First-principles data

Calculations on Cs2KNa4SbTe2 (space group I4/mmm, No. 139) with HSE06+D3 yield a net spin moment of 0.00 Bohr magnetons per atom.
Calculations on CrCo2 (space group Cmcm) with DFT-r2SCAN yield a ρλ along the worst axis of 27.9 ×10⁻¹⁶ Ω m².
With r²SCAN+rVV10, we obtain for Al6C3N2 (space group R-3m) a theoretical highest occupied to lowest unoccupied eigenvalue gap of 0.061 eV.
With r²SCAN+rVV10, we obtain for TlAg3MnSe4 (space group P-43m, No. 215) a DOS at the Fermi level of 0.42 per eV per atom.
With DFT-r2SCAN, we obtain for Sr2NiO3Cl (space group P4/nmm, No. 129) a Curie temperature of 217 K, a mean-field estimate of the ordering temperature of 337 K, a Weiss constant θ of 337 K and a spin wave (SW) bandwidth W_SW of 261 meV.
With DFT-r2SCAN, we obtain for hexalithium uranate (space group R-3m, No. 166) (uniaxial strain ∥ [1-100]: +3%) an orientationally averaged electronic relative permittivity ε_r,∞ of 3.036 and a mean long-wavelength refractive index of 1.742.
With DFT-r2SCAN, we obtain for Al2Sn2S5 (space group Pna2_1, No. 33) a formation energy relative to the convex hull of 0.0 meV/atom, a cohesive energy (E_coh) of 4.09 eV/atom, a density of 3.44 g cm⁻³ and a formation energy E_f calculated with spin–orbit coupling (SOC) of -0.923 eV/atom.
Calculations on negative charge carriers (e⁻) in yttrium indate (space group R-3c, No. 167) with r²SCAN with spin–orbit coupling yield a thermopower at 600 K for a doping level of 1e+18 cm⁻³ of -479 μV/K, a thermopower at 600 K for a doping level of 1e+19 cm⁻³ of -284 μV/K and a thermopower at 600 K for a doping level of 1e+20 cm⁻³ of -114 μV/K.
With DFT-r2SCAN, we obtain for TiOsIrGa (space group Fmm2, No. 42) (treated as non-magnetic) an average volume per atom of 14.1 Å³ per atom.
With DFT-r2SCAN, we obtain for a SrRh2F11(101) slab (space group I4/mcm, No. 140) (terminated by F over F and F, from the bulk band edges) a surface ionization potential of 8.10 eV.
With DFT-r2SCAN, we obtain for CoHf6Cl15 (space group Im-3m, No. 229) a SOC-corrected cohesive energy of 4.65 eV/atom.
With r²SCAN+rVV10, we obtain for melt-quenched amorphous 43.6MgO·21.2Al2O3·35.2HfO2 (remark: a learned potential made the glass) a harmonic c_V at 500 K of 0.572 J/g·K and a harmonic c_V at 600 K of 0.595 J/g·K.
Calculations on Y5Ni2Cu (space group I4/mcm) with DFT-r2SCAN yield an absorptive part of the interband relative permittivity at 3 eV of 9.9 and an absorptive part of the interband relative permittivity at 5 eV of 4.4.
Calculations on MgBeZn2Se4 (space group P3m1) with SevenNet-0 (machine-learned potential) yield an average volume per atom of 22.9 Å³ per atom.
Calculations on HfAsH (space group P-6m2, No. 187) with DFT-r2SCAN yield a hafnium 5d occupation number per atom of 3.0, an occupied Hf 5d band center relative to the valence band maximum of -3.98 eV, an arsenic 4s occupation number per atom of 1.5, an occupied As 4s band center relative to the valence band maximum of -11.61 eV, an arsenic 4p occupation number per atom of 3.7 and an occupied As 4p band center relative to the valence band maximum of -3.36 eV.
Calculations on SrYMg2 (space group P4/mmm, No. 123) with DFT-r2SCAN yield a modulus of rigidity of 17.6 GPa, a Young's modulus of elasticity of 44.2 GPa, a Poisson ratio (ν) of 0.25, a density of 2.93 g cm⁻³, a bulk modulus under hydrostatic loading of 30.1 GPa and an elastic anisotropy index Aᵁ of 2.4.
With DFT-HSE06, we obtain for C12H20Cl2PdS2 (space group P-1, No. 2) a theoretical band gap E_g of 3.38 eV.
With DFT-HSE06, we obtain for the Al_Si defect in α-quartz silicon dioxide (space group P3_221, No. 154) (remark: further charges may be stable) a photoluminescence linewidth at room temperature for recombination of a conduction-band electron with the defect in charge state 0 of 0.84 eV.
Calculations on Y8CoIr2 (space group C2/m, No. 12) with DFT-r2SCAN yield an elastic stiffness constant C11 of 104 GPa, an elastic stiffness constant C12 of 46.6 GPa, an elastic stiffness constant C13 of 41.7 GPa, an elastic stiffness constant C22 of 82.2 GPa, an elastic stiffness constant C23 of 36.1 GPa and an elastic stiffness constant C33 of 83.8 GPa.
With r²SCAN+rVV10, we obtain for the Cu(111)–anti-CdI2-structured Nb2C(01−11) interface a W_sep of 3.26 J/m², a work of adhesion W_ad (at most 2γ_metal) of 3.26 J/m², a Young contact angle θ_Y of 40.5 degrees and an interfacial distance of 2.13 Å.
Calculations on I4/m Ti5Se4(100) on Imma Zn2SnO4(010) [spinel (110)] with r²SCAN+rVV10 (remark: this method failed a lab check: work of separation) yield a W_sep of 1.97 J/m².
With r²SCAN shifted to the HSE06 gap with spin–orbit coupling, we obtain for FrNa2F3 (space group I4/mmm, No. 139) a zero-frequency electronic refractive index of 1.48, an ε_inf of 2.19, a refractive index at a wavelength of 589 nm of 1.49, a Δn (long-wavelength limit) of 0.013, a Δn(589 nm) of 0.014 and an Abbe no. of 74.
Calculations on AgAl2 (space group P4/nmm) with DFT-r2SCAN yield a R(450 nm) of 88 %, a R(550 nm) of 86 %, a R(633 nm) of 81 % and a R(650 nm) of 80 %.
Calculations on ZnTe (space group P6422) with r²SCAN and r²SCAN+rVV10 (remark: signs depend on the cell's orientation) yield an ionic part of the EO coefficient r41 of 0.38 pm/V.
With DFT-PBEsol, we obtain for CsK2RhO2 (space group I4/mmm, No. 139) (under biaxial strain of +2% in the (001) plane) a highest spin moment of any atom of 1.298 μ_B, an energy relative to the unstrained structure of 2.568 meV/atom and an average in-plane stress (tensile positive) of 0.935 GPa.
Calculations on HfGe2(021) [Cmcm]/ZrGe2(021) [Cmcm] with r²SCAN+rVV10 yield a W_sep of 2.75 J/m², a shortest film–substrate distance of 2.57 Å and a contact potential V_c of 0.00386 eV.
With DFT-HSE06, we obtain for gadolinium orthoaluminate (space group R-3c, No. 167) an ε_inf of 4.00, a refractive index of 2.00, a Δn of 0.036, a reflectance in the transparent region below the gap of 0.111 and an electronic polarizability volume of 6.14 Å³ per formula unit.
Calculations on Co3MnSe4 (space group P2/m, No. 10) with r²SCAN+rVV10 (remark: the magnetic order is undecided) yield a maximum atomic magnetic moment μ_max of 4.00 μ_B, a volume magnetization μ_0M of 0.36 T, a magnitude of the spin polarization at the Fermi level of 98 % and an energy advantage of parallel spin alignment over the best alternative arrangement of -3 meV per magnetic atom.
With r²SCAN+rVV10, we obtain for ML PdS2 in contact with Tl(0001) a W_ad (unrelaxed) of 0.524 J/m², an interlayer distance of 2.793 Å, a contact work function of 3.605 eV and a vacuum level with the sheet relative to that without it of 0.780 eV.
Calculations on WSe2 (space group P-6m2) with r²SCAN and r²SCAN+rVV10 (remark: signs depend on the cell's orientation) yield an ionic part of the EO coefficient r22 of -0.03 pm/V.
Calculations on Ta3AlC2(0001) [P6_3/mmc]/AlF3(0001) [R-3c] with r²SCAN+rVV10 yield a shortest film–substrate distance of 1.79 Å and an interface dipole potential step ΔV of -1.94 eV.
Calculations on Ag3Zn (space group P6_3/mmc, No. 194) with DFT-r2SCAN yield an electronic density of states near the Fermi level (within about 0.2 eV) of 0.242 states/eV per atom.